Calculated properties

compound  symmetry  system  functional  result
monoclinic Ge<sub>7</sub>SiO<sub>16</sub>  #3  O vacancy  the study of a defect in HSE06 (with r2SCAN's lattice and size correction)  donor level below the CBM (HSE06) 3.76 eV; HSE06 energy separation between the deepest anion vacancy level and the nearer band edge 1.98 eV
monoclinic Ni<sub>3</sub>NbP<sub>4</sub>O<sub>16</sub>  #6  -  r2SCAN+U  V<sub>zz</sub> at the Nb nucleus 13.3 ×10²¹ V/m²; EFG asymmetry parameter η at the Nb site 0.61; size of the Nb NMR quadrupolar coupling C<sub>Q</sub> 103 MHz; highest zero-field quadrupole resonance frequency of the Nb nuclei 16.6 MHz